Simulation summary

According to BEEF-vdW, Ga3Np (P4/mmm, #123) (remark: not the ground state) has a conventional cell volume (4 atoms) of 80.16 Å³. At the r2SCAN+D3(BJ) level, SnGeSSe3 (P2_1/m, #11) shows a conventional cell volume of 286.2 Å³ and a number of atoms in the cell of 12. According to LDA+U, Ce2O2Cl5 (Cmmm) has a conventional cell volume (18 atoms) of 451.6 Å³. At the hybrid DFT (HSE06) level, Pb2Sn2S3Se (Cm) shows a conventional cell volume of 421.3 Å³ and a number of formula units Z of 2. According to DFT (r2SCAN), Fe7Pt (Im-3m) has a conventional cell volume of 197.9 Å³ and a number of atoms in the cell of 16. At the DFT (r2SCAN) level, Al4O5 (R-3m, #166) shows a conventional cell volume (hexagonal axes) of 317.0 Å³, a number of formula units Z of 3 and a volume per atom of 11.74 Å³. At the DFT (r2SCAN) level, BrF5 (Pnma) shows a conventional cell volume of 366.0 Å³, a number of formula units Z of 4 and a volume per atom of 15.25 Å³. According to DFT (r2SCAN), Cu3CeCs2F12 (R-3m, #166) has a conventional cell volume (hexagonal axes, 54 atoms) of 923.9 Å³.